Simulation summary

formula, symmetry, system, functional, remark, result
Mg3RhSn, "Cmcm, orthorhombic", -, r2SCAN meta-GGA, -, Vzz at the Rh nucleus -2.10 ×10²¹ V/m²; EFG asymmetry (Rh) 0.57; Vzz at the Sn nucleus -18.9 ×10²¹ V/m²; EFG asymmetry (Sn) 0.33
perovskite GdO3Sc, -, -, PBE0, -, enthalpy of formation -3.66 eV/atom
CoNiSi2Zr, "I-4m2, tetragonal", -2% axial strain in the [001] direction, DFT (PBEsol), -, DOS within ~0.2 eV of EF 0.668 states/eV per atom; DOS spin polarization near EF 3.75 %; maximum atom-resolved spin moment 0.442 μ_B; strain energy Es 3.166 meV atom⁻¹; applied uniaxial stress (σ > 0 for tension) -4.023 GPa
Ag2BaS2, "Pnma, orthorhombic", -, r2SCAN meta-GGA, -, me* (DOS) 0.25 m_e; effective density of states for electrons at T = 300 K 3.2e+18 cm^-3; spacing of the two lowest CBs 0.95 eV; effective mass of a hole (m*h) 0.71 m_e; effective hole mass for density of states calculations 0.95 m_e; valence-band effective DOS at 300 K 2.3e+19 cm^-3
La3Hf/a-HfSiO4 interface, -, -, r2SCAN meta-GGA, a learned potential made the glass, work function of the separated electrode 2.66 eV
Fe(OH)Br, C2/m, -, HSE06 hybrid DFT, -, calculated band-gap energy 3.88 eV
NbAu2 (10-10)/InN (10-10) Schottky contact, -, -, r2SCAN+rVV10 with HSE06 band edges, this method failed a lab check: a barrier's change between two metals on one substrate, electron Schottky barrier -0.80 eV; hole Schottky barrier 1.48 eV
NaBa3BiO6, R-3c, -, r2SCAN meta-GGA, -, E above hull 0.0 meV atom⁻¹; energy of cohesion 4.70 eV/atom; theoretical density 6.45 g/cm^3; DFT+SOC formation energy -2.251 eV/atom
Ba3Nb2O7, "I4/mmm, tetragonal", -, r2SCAN meta-GGA, -, resistivity ρ at 300 K 20.0 μΩ·cm
CaNb2O4 (010) grown on HfO2 (011) (Pbca), -, -, r2SCAN+rVV10, -, work of interfacial separation 2.03 J/m2; d_min (film–substrate) 2.16 Å; interface dipole potential -1.14 eV
AlO9V3, "C2/c, monoclinic", -, GW (G₀W₀@r2SCAN), -, calculated direct band gap 4.57 eV; quasiparticle weight at the valence band maximum 0.72; Z_CBM 0.73
LiSrBO3, P21/c, -, r2SCAN meta-GGA, -, C46 14.2 GPa
Cl5P4S4Ta, "P-1, triclinic", -, r2SCAN+rVV10 shifted to the HSE06 gap, -, "refractive index at 589 nm in a direction 28° from the b axis 2.35; refractive index n for 589 nm light polarised nearly normal to the b–c plane 2.39; n (λ = 589 nm, E at 16° to c) 2.40"
AlInTe3, "Cc, monoclinic", -, r2SCAN+rVV10 and r2SCAN, signs depend on the cell's orientation, d31 coefficient 0.8 pC/N; d32 coefficient 3.8 pC/N; d33 coefficient -2.0 pC/N; d35 coefficient 0.3 pC/N
NbPdTe2, "P21/c, monoclinic", -, r2SCAN+rVV10, -, Nb NQCC (absolute value) 36.3 MHz; highest zero-field quadrupole resonance frequency of the Nb nuclei 5.86 MHz
VW2N3, Cm, -, DFT (PBEsol), -, resistivity ρ at 300 K 15.2 μΩ·cm
NaF (100) grown on 4H SiC (10-10), -, -, r2SCAN+rVV10, -, work of interfacial separation 0.945 J/m2; d_min (film–substrate) 1.74 Å; interface dipole potential -2.16 eV
wurtzite AlN, -, Ca–Be complex (Ca_{Al}–Be_{Al}), r2SCAN meta-GGA, the host may rearrange around Be_Al–Ca_Al(+1), association energy for Be_{Al}^0 + Ca_{Al}^+1 -> (Be_{Al}-Ca_{Al})^+1 (positive means attraction) 0.43 eV
crystalline HfWN2 on amorphous ZrO2 with 7 O/nm² between them, -, -, r2SCAN with HSE06 band edges, a learned potential made the glass; doubtful, hole Schottky barrier 3.458 eV
AuCs2I, "R3m, rhombohedral", -, HSE06 hybrid DFT, -, a 5.283 Å; lattice parameter c 27.58 Å; theoretical density 4.407 g/cm^3; average nearest-neighbor distance ⟨dNN⟩ 3.784 Å
Br6NpRbTl, "P-31c, trigonal", -, r2SCAN+rVV10, -, volume 39.1 A^3/atom
LaIn2, Imma, -, r2SCAN meta-GGA, -, maximum phonon wavenumber 157 cm-1; phonon band center 95 cm-1; Debye temperature from the mean lattice vibrational frequency 182 K; width of the largest phonon bandgap 0 cm-1; energy of zero-point lattice vibrations 17.7 meV atom⁻¹; gravimetric heat capacity at constant volume (298 K) 0.199 J/(g K)
Ga3RuSc, "Pm-3m, cubic", -, r2SCAN meta-GGA, -, bulk modulus B 131 GPa
wolframite InTaO4, P2/c, -1% uniaxial strain along [100], DFT (PBEsol), -, static εr 17.6
NTi3, "R-3c, rhombohedral", -, PET-MAD-S 1.6 (machine-learned potential), without LO-TO splitting, maximum zone-center phonon frequency (no LO-TO splitting) 555 cm-1
(001)-oriented NiSc3Si3 surface, "C2/m, monoclinic", without spin polarization, r2SCAN meta-GGA, -, E_surf 1.52 J/m2
Li2MnO7P2, "P21/c, monoclinic", -, HSE06 hybrid DFT, -, size of the largest magnetic moment inside any manganese atomic sphere 4.28 μ_B
In2NSr4, "I41/amd, tetragonal", -, r2SCAN meta-GGA, -, dω/dP of the highest-frequency phonon 8.4 cm-1/GPa; Grüneisen parameter of the highest-frequency mode 0.88; minimum mode Grüneisen parameter γ_min (ω ≥ 50 cm-1) 0.3; bulk modulus 37 GPa
LaMgSi2, "I41/amd, tetragonal", -, r2SCAN meta-GGA, -, position of the reflectivity dip 460 nm; reflectance at the dip minimum 50 %
ordered CdS0.2Te0.8, "I-4, tetragonal", +3.38% shear deformation between [001] and [110], r2SCAN meta-GGA, -, lowest optical-branch frequency at the BZ center (negative for an imaginary mode) 41.29 cm-1
monoclinic O2Zr, "P21/c, monoclinic", F–Cl complex (F_{i}–Cl_{O}), PBE0, -, ε(0/+2) − Ev 1.84 eV; ε(-1/0) − Ev 5.38 eV
AsAu5, "Amm2, orthorhombic", -, r2SCAN meta-GGA, -, Vzz at the As nucleus -2.56 ×10²¹ V/m²; EFG asymmetry (As) 0.61; As NQCC (absolute value) 19.3 MHz; highest zero-field quadrupole resonance frequency of the As nuclei 10.2 MHz